Calculated properties

DFT (PBE) predicts that Fe9Mn14Y6 [Fm-3m] has a unit-cell volume of 1688 Å³ and a number of formula units Z of 4. DFT (PBE) gives GaNi2Ti2P [R3m] a cell volume (hexagonal axes) of 262.6 Å³ and a number of atoms in the cell of 18. r2SCAN+SOC predicts that B19 WIr [Pmma] has a unit cell volume of 59.48 Å³, a number of atoms in the cell of 4 and a volume per atom of 14.87 Å³. r2SCAN meta-GGA gives TaNbGe2Sb2 [P4mm] a unit cell volume of 114.5 Å³ and a number of formula units Z of 1. r2SCAN+rVV10 predicts that BaTlI3 [Pnma] has a volume of the conventional unit cell (20 atoms) of 845.4 Å³ and a volume per atom of 42.27 Å³. r2SCAN meta-GGA gives GaCoFe5Ge [Pmm2] a cell volume (Z = 1) of 95.52 Å³ and a volume per atom of 11.94 Å³. DFT-LDA gives SnGaCuTe4 [I-4] a unit cell volume of 415.6 Å³ and a number of atoms in the cell of 14. PET-OMat-S (machine-learned potential) gives NaInTe2 [I4/mcm] a unit cell volume of 517.3 Å³, a number of formula units Z of 4 and a volume per atom of 32.33 Å³. DFT (PBEsol) gives ZrSnSr2O6 [P4/mmm] a unit-cell volume (10 atoms) of 137.6 Å³. r2SCAN meta-GGA gives Ga4Rh2NiY [R-3m] a volume of the conventional unit cell (hexagonal axes, 24 atoms) of 383.0 Å³. DFT (PBEsol) gives Pt3Fe [P4/mmm] a unit cell volume of 57.26 Å³, a number of atoms in the cell of 4 and a volume per atom of 14.31 Å³. SevenNet-l3i5 (machine-learned potential) gives MgZnSeTe [Pmm2] a cell volume V of 114.2 Å³ and a number of atoms in the cell of 4. rigid-ion Morse (force field) predicts that MgGeO3 ilmenite has a unit cell volume (hexagonal axes, 30 atoms) of 297.8 Å³ and a volume per atom of 9.925 Å³. MACE-MPA-0+D3(BJ) (machine-learned potential) predicts that NiTiSi [F-43m] has a unit-cell volume (Z = 4) of 166.8 Å³ and a volume per atom of 13.90 Å³. PET-OMat-S (machine-learned potential) predicts that Cd5Cu [P4/mmm] has a cell volume V of 122.7 Å³, a number of atoms in the cell of 6 and a volume per atom of 20.45 Å³. DFT (PBE) predicts that TaK2SbO6 [P4/mmm] has a unit cell volume of 130.2 Å³ and a number of formula units Z of 1. r2SCAN meta-GGA predicts that Ir4Co [I4/m] has a volume of the unit cell (10 atoms) of 136.5 Å³. r2SCAN meta-GGA predicts that AlYO2S [P4mm] has a unit cell volume of 72.95 Å³ and a number of formula units Z of 1. r2SCAN meta-GGA predicts that TiTa2Ge2 [P4/mbm] has a unit cell volume of 162.5 Å³ and a number of formula units Z of 2. PET-OMAD-S (machine-learned potential) predicts that PbSb2O6-type SrSb2O6 [P-31m] has a unit cell volume (Z = 1) of 131.0 Å³. PET-OMAD-S (machine-learned potential) gives ZrSiO4 [Pmma] a unit cell volume (12 atoms) of 276.2 Å³. RPBE gives AuLi2Mg3 [P-3m1] a unit cell volume of 114.0 Å³ and a number of atoms in the cell of 6. rVV10 gives GaBiO3 [R-3] (remark: doubtful: it relaxed to a cell whose proportions differ from the given one's by over 8%) a volume of the unit cell (hexagonal axes) of 437.2 Å³ and a number of formula units Z of 6. PET-OMAD-S (machine-learned potential) predicts that ScY3S4 [Pm-3m] has a unit cell volume of 157.0 Å³, a number of formula units Z of 1 and a volume per atom of 19.62 Å³. r2SCAN meta-GGA predicts that Li6BBiN2 [P1] has a volume of the conventional unit cell (Z = 1) of 136.9 Å³. DFT (PBEsol) predicts that ZrCaP [P4/nmm] has a unit cell volume of 128.7 Å³, a number of formula units Z of 2 and a volume per atom of 21.45 Å³. MACE-MPA-0 (machine-learned potential) predicts that Ni4Co3Cu3 [P4mm] has a unit-cell volume (Z = 1) of 112.8 Å³ and a volume per atom of 11.28 Å³. HSE06 hybrid DFT gives In2Ni2Mg3 [R-3m] a volume of the conventional unit cell (hexagonal axes, 21 atoms) of 369.1 Å³ and a volume per atom of 17.58 Å³. DFT (PBEsol) gives Pb3CoS4 [Cmmm] (remark: not the ground state) a volume of the unit cell of 352.7 Å³ and a number of atoms in the cell of 16. r2SCAN+rVV10 gives Hg3Tl10Cl16 [I4/m] a unit cell volume of 1635 Å³ and a number of atoms in the cell of 58. DFT (PBEsol) gives rock-salt YSe a cell volume V (Z = 4) of 184.1 Å³. HSE06 hybrid DFT gives Ni2LiIO6 [R3] a conventional cell volume (hexagonal axes) of 315.4 Å³ and a number of atoms in the cell of 30.